First-principles data

revPBE run on CsCl-type TlBr (Pm-3m, cubic) finished: electronic part of the relative permittivity (εel) = 5.13 [experiment: electronic permittivity 5.41 (CsCl type)]
r²SCAN run on ZrTiPd2 (P21/m) finished: elastic modulus c11 = 219 GPa, elastic modulus c12 = 125 GPa, elastic modulus c13 = 121 GPa, elastic modulus c22 = 244 GPa, elastic modulus c23 = 109 GPa, elastic modulus c33 = 169 GPa